Simulation summary

According to r2SCAN+rVV10, tetragonal ZnGa2Te4 (100)/cubic GeTe (100) has a work of interfacial separation of 0.30 J m⁻², a minimum distance across the interface d_min of 2.67 Å and an interface dipole barrier of 0.95 eV.

According to PBEsol+DMFT, a neutral Sc vacancy in Sc2Fe3Ir (R-3m) (24-atom cell) has a maximum PM-phase persistent d-shell moment of 1.609 μB and a max. d-shell μ_inst of 2.295 μB.

According to r²SCAN, Cu3P (P-3m1) has a Fermi-level DOS projected onto Cu 3d orbitals (per eV per Cu atom) of 0.042 and a Fermi-level DOS projected onto P 3p orbitals (per eV per P atom) of 0.17.

According to r²SCAN, CaAu4Cd2 (I4/mmm) has a highest phonon energy ħω_max of 25 meV.

According to GGA-PBEsol, LaIrGe2Si (I4mm) has an enthalpy of formation of -0.80 eV per atom.

According to r²SCAN, Ag4In2Al (Cm) has a nearest-neighbour bond length d(Ag–Al) of 2.71 Å, a shortest Ag–Ag distance of 2.89 Å and a nearest-neighbour bond length d(Ag–In) of 2.95 Å.

At the r²SCAN level, NiRhPd2 (P4/mmm) shows a Ni magnetic moment of 1.04 μB, a Rh magnetic moment of 1.09 μB and a Pd magnetic moment of 0.42 μB.

According to HSE, zircon-type CaCrO4(100) surface (O-terminated, with CaCrO2 beneath, from the bulk band edges) has a CBM depth below vacuum of 4.92 eV.

At the r²SCAN level, Y2CTe (R-3m) (remark: metallic, and in good metals electrons carry most of the heat) shows a bulk-to-shear modulus ratio of 1.52, a longitudinal wave speed c_L of 5.39 km/s, a shear-wave speed c_s of 3.19 km/s, a Debye velocity of 3.53 km/s, a characteristic Debye temperature Θ of 373 K and a minimum phonon thermal conductivity of 0.82 W/(m·K).

According to r²SCAN, Ba5Ga5Sb (P-6m2) (remark: metallic, and in good metals electrons carry most of the heat) has a bulk-to-shear modulus ratio of 1.50, a longitudinal wave speed c_L of 3.34 km/s, a shear-wave speed c_s of 1.98 km/s, a Debye velocity of 2.20 km/s, a characteristic Debye temperature Θ of 208 K and a minimum phonon thermal conductivity of 0.41 W/(m·K).

According to r2SCAN+rVV10, Rb2BaNpTe4 (P2/m) has an electric field gradient V_zz at Ba of 4.73 ×10²¹ V/m², an EFG asymmetry (Ba) of 0.93, an abs(C_Q) for Ba of 27.0 MHz and a highest nuclear quadrupole resonance frequency of barium of 15.3 MHz.

According to r2SCAN + SOC, MgHgSe2 (Cm) (remark: The undoped crystal's own electrons and holes change the coefficient by 10 μV/K or more up to 10¹⁸ per cm³ at 900 K, and the second set's often at heavier doping and lower temperature too. Those values hang on the gap, and on giving electrons and holes the same relaxation time. r2SCAN usually makes a gap too narrow. HSE06 gives these bands a gap of 1.43 eV) has an intrinsic Seebeck coefficient at 600 K of -628 μV K⁻¹ and an intrinsic Seebeck coefficient at 900 K of -429 μV K⁻¹.

At the HSE level, Sc3Zr(11-20) surface (P-6m2) (6.5 Å thick layer) shows a WF of 3.20 eV.

At the r2SCAN+rVV10 level, RbDyZnTe3 (Cmcm) shows an enthalpy of formation of -1.28 eV per atom.

At the r²SCAN level, scheelite-type YVO4 (I41/a) shows an electron Fröhlich coupling constant of 4.37, an E_b (electron polaron) of 313 meV, an effective mass of the electron polaron of 13 mₑ, a hole Fröhlich parameter α_h of 3.98, a polaron binding energy E_p (holes) of 283 meV and a hole-polaron mass m_pol of 9.6 mₑ.

At the r²SCAN level, FePt8Zn2 (C2/m) shows a modulus of the Fe atomic spin moment with SO coupling of 3.47 μB, a modulus of the Pt atomic spin moment with SO coupling of 0.13 μB and a total spin magnetization with SOC of 4.31 μB per formula unit.